DFT results

crystal, symmetry, theory, result
SrLa₂RhO₆, No. 14, DFT-r2SCAN, La quadrupolar coupling constant CQ (absolute value) 75.0 MHz; highest zero-field quadrupole resonance frequency of the La nuclei 15.3 MHz; principal EFG component Vzz at the Rh site -17.5 ×10²¹ V/m²; asymmetry parameter η of the Rh EFG tensor 0.26
anti-ThCr2Si2-type Ce2BiO2, I4/mmm, DFT-r2SCAN, O quadrupolar coupling constant CQ (absolute value) 0.239 MHz; highest zero-field quadrupole resonance frequency of the O nuclei 0.072 MHz
K₂MgHf₂Te₆, No. 12, r2SCAN+rVV10, Mg quadrupolar coupling constant CQ (absolute value) 1.44 MHz; highest zero-field quadrupole resonance frequency of the Mg nuclei 0.433 MHz; principal EFG component Vzz at the Hf site -4.21 ×10²¹ V/m²; asymmetry parameter η of the Hf EFG tensor 0.26; Hf quadrupolar coupling constant CQ (absolute value) 343 MHz; highest zero-field quadrupole resonance frequency of the Hf nuclei 72.9 MHz
KBeScTe₃, No. 63, r2SCAN+rVV10, Be quadrupolar coupling constant CQ (absolute value) 0.233 MHz; highest zero-field quadrupole resonance frequency of the Be nuclei 0.134 MHz; principal EFG component Vzz at the Sc site 1.88 ×10²¹ V/m²; asymmetry parameter η of the Sc EFG tensor 0.42; Sc quadrupolar coupling constant CQ (absolute value) 9.99 MHz; highest zero-field quadrupole resonance frequency of the Sc nuclei 2.10 MHz